Calculations on MgLaPtIn3 (space group Pmma) (-3% biaxial strain in the (001) plane) with r2SCAN yield a longest distance from Mg to its first shell of neighbours of 2.580 Å and a strain normal to the (001) plane of 2.491 %.